Ba3Au2Al9 (Immm) by r2SCAN -> ε′(633 nm) 3.5, ε″(633 nm) 25
ScMoGe (Pnma) by r2SCAN -> ε′(633 nm) 8.2, ε″(633 nm) 24
Y2Ru2Si2C (C2/m) by r2SCAN -> ε′(633 nm) 6.5, ε″(633 nm) 15
CaYSi4 (Immm) by r2SCAN -> ε′(633 nm) -14, ε″(633 nm) 14
Ca3Au4Sn4 (Immm) by r2SCAN -> ε′(633 nm) -7.8, ε″(633 nm) 16
SrAu11Zn (C2/m) by r2SCAN -> ε′(633 nm) -13, ε″(633 nm) 11
Fe3GaAs (P-6m2) by r2SCAN -> ε′(633 nm) -0.10, ε″(633 nm) 21
In2Ga2Sn (P4/mbm) by r2SCAN -> ε′(633 nm) -40, ε″(633 nm) 22
Ag5Se2F2 (C2/m) by r2SCAN -> ε′(633 nm) 5.6, ε″(633 nm) 2.5
YbPtGa (Pnma) by r2SCAN -> ε′(633 nm) -5.0, ε″(633 nm) 11
ZrRuAl2 (P4/mmm) by r2SCAN -> ε′(633 nm) 2.0, ε″(633 nm) 10
Zr4MoIn3 (P4/mmm) by r2SCAN -> ε′(633 nm) 5.8, ε″(633 nm) 24
CrFe4Pt (F-43m) by r2SCAN -> ε′(633 nm) -1.9, ε″(633 nm) 22
Cu2AuGa (Pmmn) by r2SCAN -> ε′(633 nm) -12, ε″(633 nm) 9.3
Y2MgCBi (P4/mmm) by r2SCAN -> ε′(633 nm) 7.6, ε″(633 nm) 11
Nb2VAuN (P4/mmm) by r2SCAN -> ε′(633 nm) 7.9, ε″(633 nm) 23
Sc2CuSi (Amm2) by r2SCAN -> ε′(633 nm) -0.14, ε″(633 nm) 18
La3Ir2Si4 (C2/m) by r2SCAN -> ε′(633 nm) 3.5, ε″(633 nm) 18
BaPt2Ga2 (Fddd) by r2SCAN -> ε′(633 nm) 0.06, ε″(633 nm) 12
LiRhPdIn (F-43m) by r2SCAN -> ε′(633 nm) -6.1, ε″(633 nm) 20
CeScSi-type GdTiGe by r2SCAN -> ε′(633 nm) 5.0, ε″(633 nm) 18
Ba3Mg2Bi2Sb2 (C2/m) by r2SCAN+rVV10 -> ε′(633 nm) 16, ε″(633 nm) 6.6
Y6Mg5Ga (Cmmm) by r2SCAN -> ε′(633 nm) -2.1, ε″(633 nm) 19
YPd2Zn2 (P21/m) by r2SCAN -> ε′(633 nm) -7.6, ε″(633 nm) 11